| formula | space group | case | expt. | functional | remark | result |
|---|---|---|---|---|---|---|
| orthorhombic NbNi2TeSe | Pnma, orthorhombic | - | - | r²SCAN+rVV10 | - | distance to the convex hull 8 meV per atom; cohesive energy of the solid 4.87 eV/atom; DOS at EF 0.59 per eV per atom; unenhanced Sommerfeld coefficient γ 6.95 mJ/(mol K²); density ρ 7.48 g/cm³; spin-orbit-corrected formation energy per atom -0.510 eV/atom |
| BiInO3 | Pna21 | - | - | r²SCAN, harmonic, at constant volume | - | lattice specific heat at 298 K in the harmonic approximation (r2SCAN) 104.5 J/(mol K) |
| monoclinic Y2Pd3Si2 | C2/m, monoclinic | - | - | DFT-r2SCAN | - | distance to the convex hull 77 meV per atom; cohesive energy of the solid 5.22 eV/atom; DOS at EF 0.49 per eV per atom; unenhanced Sommerfeld coefficient γ 8.12 mJ/(mol K²); density ρ 7.26 g/cm³ |
| monoclinic Ti2AlInN | P2/c, monoclinic | SL with (m, n) = (2, 2) | - | PBEsol+DMFT | - | linear specific heat coefficient γ 6.480 mJ/(mol K²) |
| amorphous zirconium scandium oxide (Zr0.94Sc0.06O1.97) | - | - | - | r²SCAN+rVV10 | a learned potential made the glass | vibrational contribution to the entropy at room temperature 2.24 k_B per atom; ZPE 68.3 meV per atom |
| monoclinic Sr3Au4Al7 | C2/m, monoclinic | - | - | DFT-r2SCAN | - | distance to the convex hull 58 meV per atom; cohesive energy of the solid 3.71 eV/atom; DOS at EF 0.38 per eV per atom; unenhanced Sommerfeld coefficient γ 12.6 mJ/(mol K²); density ρ 7.01 g/cm³; spin-orbit-corrected formation energy per atom -0.576 eV/atom |
| monoclinic Hf2CoSb | P21/m, monoclinic | - | - | DFT-r2SCAN | - | distance to the convex hull 102 meV per atom; cohesive energy of the solid 5.48 eV/atom; DOS at EF 0.50 per eV per atom; unenhanced Sommerfeld coefficient γ 4.76 mJ/(mol K²); density ρ 11.55 g/cm³; spin-orbit-corrected formation energy per atom -0.484 eV/atom |
| rhombohedral ScZr2Ir4Zn | R-3m, rhombohedral | - | - | DFT-r2SCAN | - | distance to the convex hull 49 meV per atom; cohesive energy of the solid 6.53 eV/atom; DOS at EF 0.44 per eV per atom; unenhanced Sommerfeld coefficient γ 8.32 mJ/(mol K²); density ρ 13.33 g/cm³; spin-orbit-corrected formation energy per atom -0.839 eV/atom |
| orthorhombic NbVAl | Imma, orthorhombic | - | - | PBEsol+DMFT | - | linear specific heat coefficient γ 8.541 mJ/(mol K²) |
| CoNi6Rh2 | C2/m | - | - | DFT-r2SCAN | - | distance to the convex hull 24 meV per atom; cohesive energy of the solid 4.82 eV/atom; DOS at EF 1.06 per eV per atom; unenhanced Sommerfeld coefficient γ 22.59 mJ/(mol K²); density ρ 9.97 g/cm³ |
| orthorhombic NbVMoSi | Ama2, orthorhombic | - | - | PBEsol+DMFT | - | linear specific heat coefficient γ 6.524 mJ/(mol K²) |
| orthorhombic LaY2RhAl3Si2 | Amm2, orthorhombic | - | - | DFT-r2SCAN | - | distance to the convex hull 31 meV per atom; cohesive energy of the solid 5.04 eV/atom; DOS at EF 0.28 per eV per atom; unenhanced Sommerfeld coefficient γ 5.94 mJ/(mol K²); density ρ 5.07 g/cm³ |
| tetragonal Ca2Cu4Sn3Ge | P-4m2, tetragonal | - | - | DFT-r2SCAN | - | distance to the convex hull 58 meV per atom; cohesive energy of the solid 3.64 eV/atom; DOS at EF 0.36 per eV per atom; unenhanced Sommerfeld coefficient γ 8.5 mJ/(mol K²); density ρ 6.30 g/cm³; spin-orbit-corrected formation energy per atom -0.299 eV/atom |
| monoclinic La4Al2O9 | P21/c, monoclinic | - | - | DFT-r2SCAN | - | CV,m at 50 K 54 J/(mol K); CV,m at 100 K 136 J/(mol K); CV,m at 200 K 240 J/(mol K); CV,m at 298 K 292 J/(mol K); CV,m at 600 K 348 J/(mol K); CV,m at 1000 K 364 J/(mol K) |
| tetragonal YRhGe3 | I4mm, tetragonal | - | - | DFT-r2SCAN | - | distance to the convex hull 64 meV per atom; cohesive energy of the solid 4.89 eV/atom; DOS at EF 0.27 per eV per atom; unenhanced Sommerfeld coefficient γ 3.25 mJ/(mol K²); density ρ 7.21 g/cm³ |
| forsterite (Mg2SiO4) | - | - | standard entropy = 95.2 J/(mol K) (forsterite, 298 K, calorimetry) | DFT-r2SCAN | - | vibrational entropy S_vib at T = 50 K 1.4 J/(mol K); vibrational entropy S_vib at T = 100 K 13.3 J/(mol K); vibrational entropy S_vib at T = 200 K 53.2 J/(mol K); vibrational entropy S_vib at T = 298 K 93.1 J/(mol K); vibrational entropy S_vib at T = 600 K 189.7 J/(mol K); vibrational entropy S_vib at T = 1000 K 272.3 J/(mol K) |